| Crystal | Symmetry | Case | Method | 50% thermal conductivity accumulation frequency [cm^-1] | 90% thermal conductivity accumulation frequency [cm^-1] |
|---|---|---|---|---|---|
| Sr₂ZnGe₂OS₆ | P4̄2₁m | T = 300 K | r²SCAN | 37 | 93 |
| Ni₂GaSeS₂ | P1 | T = 600 K | r²SCAN | 43 | 120 |
| Cu₂Mg₁₁O₁₃ | C2/m | T = 600 K | r²SCAN | 110 | 347 |
| BaTb₂O₄ | Pnma | T = 300 K | r²SCAN | 56 | 131 |
| CaGe₄O₉ | C2 | T = 600 K | r²SCAN | 73 | 310 |
| NdPS | Pnma | T = 300 K | r²SCAN | 63 | 140 |
| NiGaF6 | R-3 | at 600 K | r²SCAN+U | 84 | 279 |
| WTe2 | Pmn21 | at 300 K | r²SCAN+rVV10 | 41 | 90 |
| BaCaMgBi₂ | Cmc2₁ | T = 300 K | r²SCAN+rVV10 | 36 | 78 |
| Ce₃AlVS₇ | P6₃ | T = 600 K | r²SCAN | 38 | 130 |
| RbNdO₂ | R3̄m | T = 600 K | r²SCAN | 82 | 174 |
| half-Heusler HfIrSb | - | T = 600 K | r²SCAN | 82 | 143 |